With HSE06+D3(BJ), we obtain for C20H18N4 [P-1] (remark: doubtful: the cell isn't fully relaxed) a conventional cell volume (Z = 1) of 397.2 Å³.